r²SCAN with HSE06 band edges predicts that the Sn(Bi) defect in YBiO₃ (Pnma, no. 62) (optimal growth conditions for forming the defect) has a defect formation energy of the 0 charge state for E_F at the valence band edge of 1.95 eV and a defect formation energy of the -1 charge state for E_F at the valence band edge of 3.60 eV.
r2SCAN gives the v(Si) (q = 0) defect in VCoSi (Pnma, no. 62) (Si-rich limit) a formation energy without structural relaxation of 4.58 eV and a change in net magnetisation of 0.2 Bohr magnetons.
r²SCAN+rVV10 gives Cu₂CdGeTe₃S (Cm, no. 8) an elastic stiffness constant C44 of 32.5 GPa, an elastic stiffness constant C55 of 32.1 GPa, an elastic stiffness constant C66 of 15.3 GPa, an elastic stiffness constant C15 of -1.6 GPa, an elastic stiffness constant C25 of 1.1 GPa and an elastic stiffness constant C35 of -1.2 GPa.
HSE06 predicts that NiSO₄ (Cmcm, no. 63) has a bulk modulus calculated with the HSE06 hybrid functional of 87 GPa, a HSE06 shear modulus G of 56 GPa and a modulus of elasticity (HSE06) of 137 GPa.
r2SCAN gives Y₃Ir₂Ge₄ (C2/m, no. 12) an ε″ (interband, 3 eV) of 15 and an ε″ (interband, 5 eV) of 9.2.
r²SCAN+rVV10 with HSE06 band edges gives the O(I) defect in Rb₃Tl₂I₅ (C2/m, no. 12) (Wyckoff position 2c at (0, 0, 0.5)) a (0/+) level relative to the valence band maximum of 0.69 eV, a (0/+) level's depth below the conduction band minimum of 3.11 eV, a (−/0) level relative to the valence band maximum of 1.01 eV and a (−/0) level's depth below the conduction band minimum of 2.79 eV.
r2SCAN predicts that the (010) surface of Fe3Al2Si3 (P-1) (remark: on (010), next to Fe) has a r2SCAN activation energy for CH₄ dissociation from the gas phase of 0.542 eV and a r2SCAN saddle-point energy for CH₄ dissociation of 0.54 eV.
r2SCAN gives the V(Ge) (q = 0) defect in TaMnGe (P6̄2m, no. 189) (1a site (0, 0, 0), Ge-rich conditions) a formation energy without structural relaxation of 3.04 eV and a change in net magnetisation of 0.0 Bohr magnetons.
r²SCAN+rVV10 gives La₆MnBr₁₀ (P1̄, no. 2) an electron effective mass for density of states calculations of 9.4 m_0, an effective conduction band density of states (300 K) of 7.2e+20 cm^-3, an energy separation to the next conduction band of the same spin of 0.09 eV, a hole mass of 2.9 m_0, a hole DOS effective mass of 2.2 m_0 and a hole effective density of states (Nv) at room temperature of 8e+19 cm^-3.
r2SCAN gives Zr3Pd3Al2 (P63/mcm) an absorption cross section per particle volume (C_abs/V) for a small sphere immersed in water, 400 to 700 nm of 15 μm²/μm³ and an absorption cross section per particle volume (C_abs/V) for a small sphere immersed in water, 700 to 1350 nm of 4.5 μm²/μm³.
r2SCAN gives TiWAs₄ (Cm, no. 8) a shear modulus of elasticity of 101 GPa, an E of 241 GPa, a transverse contraction ratio of 0.20, a volumetric mass density of 8.52 g/cm3, a bulk modulus B of 132 GPa and an elastic anisotropy index Aᵁ of 0.23.
r²SCAN+rVV10 predicts that C22H28Cd3N2O14P2 (P-1) has a dE_g/dP of -27.7 meV/GPa, a calculated volume deformation potential of the band gap a_V of 0.72 eV, a calculated change in the smallest direct energy gap per unit volumetric strain of 0.31 eV and a bulk modulus B of 25.9 GPa.
r²SCAN+SOC gives holes in InAl3(BO3)4 (R32) (remark: The holes are so heavy that they may hop rather than move in bands, which the calculation assumes) a (S²σ/τ)_max at room temperature of 12 ×10¹⁰ W/(m K² s), a (S²σ/τ)_max at T = 600 K of 10 ×10¹⁰ W/(m K² s) and a (S²σ/τ)_max at T = 900 K of 12 ×10¹⁰ W/(m K² s).
PET-OMAD-S (machine-learned potential) gives Ge₃SeS₅ (R3, no. 146) (remark: doubtful: it includes the strain energy of another functional's geometry) a formation energy per atom of -0.3 eV/atom.
r2SCAN predicts that Tl2PbGeBr6 (R3) has a cell volume per atom of 37 Å³/atom.
r²SCAN+U+rVV10 gives RbTl₂CrCl₆ (P2₁/c, no. 14) a magnetization M of 0.3 μB/atom.
r²SCAN with HSE06 band edges predicts that the Na(Sn) defect in NASICON NaSn₂(PO₄)₃ (R3̄c, no. 167) has a no. of unpaired e⁻ (charge 0) of 3, a no. of unpaired e⁻ (charge -2) of 1 and a no. of unpaired e⁻ (charge -3) of 0.00.
r2SCAN gives Mg₄La₂NiAu(110) (Amm2, no. 38) (9.7 Å thick layer) an average nearest-neighbor distance ⟨d_NN⟩ of 2.721 Å, a slab thickness d between the centres of the outermost atoms of 9.342 Å and a minimum distance between any two atoms of 2.385 Å.
r²SCAN+rVV10 gives Ca₅SnBr₁₂ (C2/m, no. 12) a hole DOS effective mass of 6.3 m_0, a hole effective density of states (Nv) at room temperature of 3.9e+20 cm^-3 and a VB1–VB2 splitting of 0.85 eV.
r²SCAN with HSE06 band edges predicts that interstitial S in Zn4Se3S (P-43m) (in the growth that favours it most) has a defect formation energy of the +2 charge state for E_F at the valence band edge of 1.92 eV, a defect formation energy of the +1 charge state for E_F at the valence band edge of 1.77 eV, a defect formation energy of the 0 charge state for E_F at the valence band edge of 2.42 eV and a defect formation energy of the -2 charge state for E_F at the valence band edge of 7.41 eV.
r2SCAN gives Ta₅As₄ (I4/m, no. 87) a Drude plasma frequency in the a direction of 2.2 eV and a c-axis plasma frequency of 3.3 eV.
HSE06 predicts that Li₅Rh₃O₈ (P1̄, no. 2) has a calculated smallest direct band-gap energy E_g,dir of 0.56 eV.
r2SCAN gives Sc₂Ti₂O₇ (Fd3̄m, no. 227) a volumetric mass density of 4.20 g/cm3 and an E_coh of 6.88 eV/atom.
RPA@r²SCAN predicts that CdTeSe₂ (C2/m, no. 12) (remark: doubtful: it includes the strain energy of another functional's geometry) has a formation energy per atom of -0.3 eV/atom.
HSE06+SOC gives Cu₃AsO₄ (I4̄2m, no. 121) an intrinsic charge-carrier density (n_i, 300 K) of 2e+16 cm^-3, an intrinsic charge-carrier density (n_i, 600 K) of 3.1e+18 cm^-3 and an intrinsic charge-carrier density (n_i, 900 K) of 2.1e+19 cm^-3.
r²SCAN+rVV10 gives P3221 SiO2(10-10) on Cmc21 Zn2PN3(100) a minimum distance across the interface d_min of 1.76 Å.
r2SCAN gives 54R-ZnS (R3m, no. 160) an electron effective mass for density of states calculations of 0.20 m_0, an effective conduction band density of states (300 K) of 2.3e+18 cm^-3, a spacing of the two lowest CBs of 0.01 eV, a hole mass of 1.4 m_0, a hole DOS effective mass of 2.0 m_0 and a hole effective density of states (Nv) at room temperature of 7.2e+19 cm^-3. Measurements on ZnS (phase not stated) find a hole mass of 0.58 m_e.
r²SCAN+rVV10 gives ScSi(001) [Cmcm] on AlGaN₂(010) [Pmc2₁] [wurtzite (10-10)] a minimum distance across the interface d_min of 1.76 Å and a dipole potential step across the interface of -0.33 eV.
HSE06 predicts that the (11-1) surface of Be2Si2As3P (C2) (ending in BeAs over SiAs, from the bulk band edges) has a surface IP of 5.6 eV.
r²SCAN+U+rVV10 predicts that Rb₃Cu₂MnBr₈ (P3̄m1, no. 164) has a cell volume per atom of 31 Å³/atom.
r2SCAN gives PdAg (P-6m2) a palladium 4d density of states at the Fermi energy per eV per palladium atom of 0.72 and a silver 4d density of states at the Fermi energy per eV per silver atom of 0.034.
r2SCAN gives V₃₃Cr₃B₁₆As₆ (C2, no. 5) a volumetric mass density of 6.48 g/cm3, an energy relative to the most stable decomposition products of 21 meV per atom, an E_coh of 5.58 eV/atom and a density of states at the Fermi level of 0.36 per eV per atom.